Calculated properties

Calculations on Ca₂LaNbO₆ (space group Pc) with r²SCAN yield a K_0 of 139 GPa.

With PET-OMat-S (machine-learned potential), we obtain for WNi₃Cu₂ (space group P4/mmm) a K_0 of 189 GPa.

Calculations on Hf₃Co₃Ni₃In₂Ga (space group Imm2) with PET-OMat-S (machine-learned potential) yield a K_0 of 148 GPa.

With r²SCAN, we obtain for NiPtCuGa (space group Pmmm) a K_0 of 200 GPa.

With PET-OMAD-S (machine-learned potential), we obtain for ZrAuAg₂ (space group I4̄m2) a K_0 of 129 GPa.

Calculations on Y₃Rh₂Si₂ (space group Pbcm) with r²SCAN yield a K_0 of 102 GPa.

In the lab, WC (P-6m2) shows a bulk modulus of 384 GPa (WC-type (Bh), given as compressive modulus). Calculations on alpha-WC with optB86b-vdW yield a K_0 of 396 GPa.

Calculations on RbEuO₂ (space group R3̄m) with r²SCAN yield a K_0 of 78 GPa.

Calculations on ReFeCo (space group P3m1) with PBEsol yield a K_0 of 254 GPa.

With r²SCAN, we obtain for Ta2CoB2 (space group Immm) a K_0 of 287 GPa.

With PET-OMat-S (machine-learned potential), we obtain for In₃Ga₄P₄As₃ (space group R3m) a K_0 of 60 GPa.

With r²SCAN, we obtain for NbFe2B2 (space group I4/mmm) a K_0 of 242 GPa.

With r²SCAN, we obtain for Pd₃Ga₂Al₈ (space group Cmmm) a K_0 of 104 GPa.

With r²SCAN, we obtain for Co₂AlSi (space group P4/mmm) a K_0 of 219 GPa.

With r²SCAN, we obtain for ZnP₂O₆ (space group Cc) a K_0 of 35 GPa.

With r²SCAN, we obtain for Sc₂CuAl (space group P4/mmm) a K_0 of 88 GPa.

With r²SCAN, we obtain for Sc₂Mn₃Co (space group Cmcm) a K_0 of 85 GPa.

With r²SCAN, we obtain for ZrTi₂Rh₂In₃ (space group Amm2) a K_0 of 131 GPa.

Calculations on La₃MgAl₂ (space group P3̄m1) with r²SCAN yield a K_0 of 44 GPa.

As measured, RuO2 (Pa-3) has a bulk modulus of 399 GPa (cubic Pa-3). With r²SCAN, we obtain for RuO2 (space group Pa-3) a K_0 of 311 GPa.

Calculations on CsNd2Ag3Te5 (space group Cmcm) with r2SCAN+rVV10 yield a K_0 of 37 GPa.

Calculations on Cu₃Se₂F₂ (space group P2₁/c) with r²SCAN yield a K_0 of 45 GPa.

With r²SCAN, we obtain for La3AlO6 (space group Cmc21) a K_0 of 125 GPa.

With PBEsol, we obtain for Hf₃Te (space group I4̄) a K_0 of 124 GPa.

Calculations on ordered CaW₀.₅Mo₀.₅O₃ (space group P2₁/c) with r2SCAN+U yield a K_0 of 175 GPa.

Calculations on ScHf₂N₃ (space group P3̄m1) with r²SCAN yield a K_0 of 256 GPa.

Calculations on LaAu₄Cd₂ (space group I4/mmm) with r²SCAN yield a K_0 of 103 GPa.

Calculations on CuMnGaSe₃ (space group Cm) with r²SCAN yield a K_0 of 62 GPa.

Calculations on SrAuIn₂ (space group Cmcm) with r²SCAN yield a K_0 of 52 GPa.

With PET-OMat-S (machine-learned potential), we obtain for TiBiO₃ (space group Pm3̄m) a K_0 of 179 GPa.

With r²SCAN, we obtain for Fe2Al3Si3 (space group P21/c) a K_0 of 156 GPa.

Calculations on In2Ga3Sb5 (space group I-4m2) with SevenNet-l3i5 (machine-learned potential) yield a K_0 of 28 GPa.